Simulation summary

r2SCAN+rVV10 run on chromium selenide bromide (P3m1), sheet, 2 layers thick finished: cleavage energy Ecl = 0.31 J/m2
DFT (PBEsol) run on Ba₂MnSe₆Ti (P3̄m1) (remark: not the ground state) finished: net magnetic moment μ = 0.28 Bohr magnetons per atom
r2SCAN meta-GGA run on Ca2ZrO4 (Pbam) finished: conduction-band Fröhlich electron–phonon coupling constant = 3.00, e⁻ polaron binding energy = 223 meV, electron polaron effective mass = 2.0 m0, Fröhlich α (holes) = 6.04, effective LO phonon energy ħω_LO = 71 meV
r2SCAN meta-GGA run on AuBiO₂ (C2/m) finished: electron m* at 22° relative to the c axis = 0.28 m0, effective electron mass in the b direction = 0.35 m0, [101]-direction electron mass = 0.43 m0
PET-OMat-S (machine-learned potential) run on CdHg₂S₃ (Imm2) (remark: without LO-TO splitting) finished: highest-frequency Γ mode without LO–TO splitting = 268 1/cm
r2SCAN+rVV10 with HSE06 band edges run on ZnGa₂O₄(100) (Fd3̄m) grown on HfO₂(001) (P4₂/nmc) finished: Ev(film) - Ev(substrate) = -0.18 eV, Ec(film) - Ec(substrate) = -2.06 eV
r2SCAN with HSE06 band edges run on minrecordite (C₂CaO₆Zn), oxygen-site fluorine, Δμ at the growth limit of lowest defect ΔHf finished: defect formation energy ΔHD,q (q = +1, EF = EV) = -0.97 eV, defect formation energy ΔHD,q (q = 0, EF = EV) = 2.79 eV, defect formation energy ΔHD,q (q = -1, EF = EV) = 6.64 eV
r2SCAN meta-GGA run on Al₂Au₃Sr₃ (Cmcm) finished: ⟨q_Bader⟩(Sr) = 1.34 e, ⟨q_Bader⟩(Au) = -2.08 e, ⟨q_Bader⟩(Al) = 1.12 e
r2SCAN meta-GGA run on chalcopyrite lithium selenoindate finished: lowest q = 0 optical phonon frequency ν_opt (minus sign if imaginary) = 65.16 1/cm, mean clamped-ion dielectric constant = 5.335, direction-averaged n(0) = 2.310, birefringence (ne − no) = 0.076 [expt.: LiInSe2 (Pna21): refractive index 2.6035 (single crystal, at 500 nm, greatest principal value, as-grown crystal, n_Z)]
r2SCAN+rVV10 run on Ac₂GeTe (R3̄m) finished: occupied Ge 4p band center relative to the Fermi level = -0.71 eV, 5s orbital population per Te atom (occupied states) = 1.6, occupied Te 5s band center relative to the Fermi level = -11.11 eV, 5p orbital population per Te atom (occupied states) = 4.5, occupied Te 5p band center relative to the Fermi level = -2.90 eV
r2SCAN+rVV10 run on AgCl₄Li (C2/c) finished: [101̄]-direction electron mass = 0.95 m0, [101]-direction electron mass = 1.1 m0, effective electron mass in the b direction = 4.2 m0
HSE06 hybrid DFT run on MnO₆Pd₂ (P3̄1m) finished: calculated E_gap = 2.60 eV